Computed values

layered perovskite cesium antimony bromide by DFT (r2SCAN) → unit cell volume 540.3 Å³, number of formula units Z 1
Rb2OsO4 in Amm2 by DFT (r2SCAN) → unit cell volume 496.7 Å³, number of atoms in the cell 28, volume per atom 17.74 Å³
InSnBi in P-43m, no. 215 by MACE-MPA-0 (machine-learned potential) → unit cell volume (12 atoms) 396.4 Å³
LiAlSnSe4 in I-4, no. 82 by r2SCAN+rVV10 → unit cell volume (14 atoms) 364.0 Å³
Ta2FeCoGeSb in I212121, no. 24 by r2SCAN+rVV10 → unit cell volume 386.6 Å³, number of formula units Z 4
In2SbAsS6Se2 in P1, no. 1 by PET-MAD-S 1.6 (machine-learned potential) → unit cell volume (12 atoms) 343.7 Å³, volume per atom 28.64 Å³
SrCu2Se2 in P-3m1, no. 164 by hybrid DFT (HSE06) → unit cell volume 107.2 Å³, number of formula units Z 1
RbCd2AsSe in I-4m2, no. 119 by DFT (PBEsol) → unit cell volume 328.7 Å³, number of formula units Z 2
LuSeF in Pmmn by r2SCAN+D4 → unit cell volume 137.3 Å³, number of atoms in the cell 6, volume per atom 22.88 Å³
C26H40P2 in P-1, no. 2 by r2SCAN+rVV10 → unit cell volume (Z = 1) 582.8 Å³, volume per atom 8.570 Å³
NiAs-type CrTe in P63/mmc by DFT (PBEsol) → unit cell volume (4 atoms) 83.44 Å³, volume per atom 20.86 Å³
MoIrSi in P-62m, no. 189 by DFT (PBEsol) → unit cell volume 126.5 Å³, number of formula units Z 3
Zr2AlO in P63/mmc, no. 194 by DFT (PBEsol) → unit cell volume (8 atoms) 125.8 Å³, volume per atom 15.72 Å³
Cu4Zn5Al in R-3m by DFT (r2SCAN) → unit cell volume (hexagonal axes, Z = 3) 383.4 Å³
BiSc4TeSe2 in P2/m by DFT (r2SCAN) → unit cell volume (8 atoms) 185.2 Å³
SrCd2In in Amm2, no. 38 by DFT (r2SCAN) → unit cell volume (16 atoms) 433.0 Å³